CaFe2O4-type magnesium aluminum oxide was studied in r2SCAN0, where its unit-cell volume (Z = 4) equals 234.4 Å³ and its volume per atom equals 8.370 Å³.
Within r2SCAN meta-GGA, cesium erbium gallium bromide (Cs2ErGaBr6) (P21/c) is found to have a unit-cell volume of 759.2 Å³ and a number of formula units Z of 2.
Within r2SCAN+rVV10, strontium gold iodide (Sr3AuI3) (P21/m) is found to have a unit-cell volume (Z = 2) of 558.5 Å³.
hafnium arsenide (Hf3As4) (I-43d) was studied in r2SCAN meta-GGA, where its unit-cell volume equals 533.2 Å³ and its number of formula units Z equals 4.
Within DFT (PBE), CdSnO3 (C2/m) is found to have a unit-cell volume of 291.9 Å³, a number of formula units Z of 4 and a volume per atom of 14.60 Å³.
gallium(III) bromide (P21/c) was studied in HSE06+D3, where its unit-cell volume equals 502.7 Å³ and its number of atoms in the cell equals 16.
Fe6IrPt5 intermetallic (Immm) was studied in r2SCAN meta-GGA, where its unit-cell volume equals 331.7 Å³, its number of formula units Z equals 2 and its volume per atom equals 13.82 Å³.
MnP-type palladium monogermanide was studied in optB88-vdW, where its unit-cell volume (8 atoms) equals 137.1 Å³.
La4Au3Zn intermetallic (Pmm2) was studied in HSE06 hybrid DFT, where its unit-cell volume (Z = 1) equals 224.0 Å³.
GeSi6 (R3m) was studied in DFT-LDA, where its unit-cell volume (hexagonal axes, Z = 6) equals 848.9 Å³ and its volume per atom equals 20.21 Å³.
Within DFT (PBE), scandium gold germanide (ScAuGe) (P63mc) is found to have a unit-cell volume (6 atoms) of 114.2 Å³.
CuGa (C2/m) was studied in r2SCAN meta-GGA, where its unit-cell volume (20 atoms) equals 278.0 Å³.
Ge2Sb2Se5 (P-3m1) was studied in r2SCAN+rVV10, where its unit-cell volume (Z = 1) equals 223.9 Å³ and its volume per atom equals 24.88 Å³.
calcium cadmium tin phosphide (CaCdSn2P4) (I-4) was studied in r2SCAN meta-GGA, where its unit-cell volume equals 436.0 Å³ and its number of formula units Z equals 2.
CrLaOSe2 (C2/m) was studied in r2SCAN meta-GGA, where its unit-cell volume (20 atoms) equals 383.2 Å³.
Within r2SCAN meta-GGA, Mg2BaLi2SiTe2 (R-3m) is found to have a unit-cell volume (hexagonal axes) of 654.0 Å³, a number of atoms in the cell of 24 and a volume per atom of 27.25 Å³.